Zn2IrNb [Pmmn, orthorhombic]
functional: r2SCAN
cell volume V: 121.8 Å³
number of formula units Z: 2

Ce2Ga3Sn3 [Pmmm]
functional: r2SCAN
cell volume V (8 atoms): 188.1 Å³

SnHgAg2TeSe3 [Cm, monoclinic]
functional: r2SCAN+rVV10
cell volume V: 461.4 Å³
number of atoms in the cell: 16

Sn6PAs3 [R-3m, rhombohedral]
functional: PBEsol
cell volume V (hexagonal axes): 881.8 Å³
number of atoms in the cell: 30

Cu2Na4PSb [Amm2, orthorhombic]
functional: PET-OMat-S (machine-learned potential)
cell volume V: 358.3 Å³
number of formula units Z: 2

Na3SbS4 (sodium thioantimonate) [I-42m, tetragonal]
functional: r2SCAN+rVV10
cell volume V: 449.9 Å³
number of atoms in the cell: 16

Al5Pd2Ce [Immm, orthorhombic]
functional: r2SCAN
cell volume V (16 atoms): 293.4 Å³
volume per atom: 18.34 Å³

Cu2ScY [Fm-3m, cubic]
functional: HSE06
cell volume V: 310.5 Å³
number of atoms in the cell: 16

HgZn3SSe3 [Pm, monoclinic]
functional: r2SCAN
cell volume V: 187.8 Å³
number of formula units Z: 1

Mn3CoMgO8 [P63mc, hexagonal]
functional: HSE06
remark: not the ground state
cell volume V (Z = 2): 263.7 Å³

FeSc3Se6 [R-3, rhombohedral]
functional: r2SCAN
cell volume V (hexagonal axes, Z = 6): 1437 Å³
volume per atom: 23.94 Å³

SnCd2GeN4 [Pmn21, orthorhombic]
functional: r2SCAN
cell volume V: 228.6 Å³
number of formula units Z: 2